[HSE] Ta3YO9 in P1: computed energy gap = 4.5 eV